Within r2SCAN+rVV10, Zn3Al2Se6 (space group C2) is found to have a conventional cell volume of 512.4 Å³ and a number of formula units Z of 2.
Sc₅Si₂Te (space group Cmcm) was studied in r2SCAN+rVV10, where its volume of the conventional unit cell (32 atoms) equals 654.1 Å³.
Within DFT (r2SCAN), cobalt (space group Fd-3m) is found to have a cell volume (24 atoms) of 269.8 Å³.
HfWCo₂ (space group P4/mmm) was studied in DFT-PBEsol, where its cell volume V equals 54.84 Å³ and its number of atoms in the cell equals 4.
Co₂Te₂BrCl (space group Pmm2) was studied in r2SCAN+rVV10, where its volume of the conventional unit cell (6 atoms) equals 133.6 Å³.
CsKC₂ (space group Pnma) was studied in DFT (r2SCAN), where its unit cell volume equals 436.0 Å³ and its number of formula units Z equals 4.
Rb₃Hg₂Br₇ (space group Cmmm) was studied in r2SCAN+rVV10, where its cell volume (24 atoms) equals 826.3 Å³.
Within SevenNet-0+D3(BJ) (machine-learned potential), LiLaSn2O6 (space group R3) is found to have a cell volume (hexagonal axes) of 380.3 Å³, a number of formula units Z of 3 and a volume per atom of 12.68 Å³.
Sc₂Au₂SnGe (space group P-4m2) was studied in SCAN, where its unit-cell volume equals 125.5 Å³, its number of formula units Z equals 1 and its volume per atom equals 20.91 Å³.
Within rVV10, Al₂TeSe₄ (space group C2/m) is found to have a unit cell volume (14 atoms) of 379.6 Å³.
Within r2SCAN+rVV10, Na₅LiSb₂ (space group P4/nmm) is found to have a conventional cell volume of 386.1 Å³ and a number of formula units Z of 2.
AlBN2 (space group P-6m2) was studied in MACE-MPA-0+D3(BJ) (machine-learned potential), where its volume of the unit cell equals 45.13 Å³ and its number of atoms in the cell equals 4.
silver gallium sulfide (space group I4/mcm) was studied in DFT (r2SCAN), where its volume of the unit cell equals 321.8 Å³ and its number of atoms in the cell equals 16.
zinc-blende ZnS (space group F-43m) was studied in DFT-PBE, where its cell volume equals 161.2 Å³ and its number of formula units Z equals 4.
Sr2GaTaO6 (space group I4/m) was studied in r2SCAN+rVV10, where its unit cell volume (20 atoms) equals 243.0 Å³.
Within WC, Co₃NiSi₄ (space group R3) is found to have a volume of the conventional unit cell (hexagonal axes, Z = 3) of 258.5 Å³ and a volume per atom of 10.77 Å³.
Within rev-vdW-DF2, NaSnN (space group P6₃mc) is found to have a conventional cell volume of 107.0 Å³, a number of atoms in the cell of 6 and a volume per atom of 17.83 Å³.
Within BLYP, rock-salt scandium nitride is found to have a conventional cell volume (8 atoms) of 94.93 Å³ and a volume per atom of 11.87 Å³.
Within DFT (r2SCAN), AgCuHgGeS₄ (space group I-4) is found to have a unit cell volume (Z = 2) of 342.7 Å³ and a volume per atom of 21.42 Å³.
Be₃ZnS₂Te₂ (space group R3m) was studied in vdW-DF-cx, where its conventional cell volume (hexagonal axes) equals 473.8 Å³ and its number of formula units Z equals 3.
Within PET-OMAD-S (machine-learned potential), Pb₄SnSTe₄ (space group R-3m) is found to have a unit-cell volume (hexagonal axes, 30 atoms) of 939.1 Å³.
Within r2SCAN+rVV10, SnSb₂I₂ (space group P-3m1) is found to have a volume of the unit cell of 190.1 Å³ and a number of atoms in the cell of 5.
Within DFT (r2SCAN), Y2Mg2B2N5Cl (space group R-3m) is found to have a volume of the conventional unit cell (hexagonal axes, 36 atoms) of 501.1 Å³.
MgSc₂O₄ (space group Cmce) was studied in hybrid DFT (HSE06), where its unit cell volume (28 atoms) equals 322.1 Å³.